DFT results

formula; space group; functional; isochoric heat capacity (50 K) [J/(mol K)]; isochoric heat capacity (100 K) [J/(mol K)]; isochoric heat capacity (200 K) [J/(mol K)]; isochoric heat capacity (298 K) [J/(mol K)]; isochoric heat capacity (600 K) [J/(mol K)]; isochoric heat capacity (1000 K) [J/(mol K)]
La2CuAlS5; Cmc21; DFT-r2SCAN; 54.0; 122.4; 184.5; 204.3; 219.6; 222.3
V2SiO5; Fddd; r2SCAN+U; 12.0; 44.8; 103.2; 136.0; 176.8; 190.4
Na₃LiP₂O₇; C222₁; DFT-r2SCAN; 42; 104; 181; 225; 286; 308
PbCuP2O7; P21/c; DFT-r2SCAN; 42; 87; 147; 185; 239; 260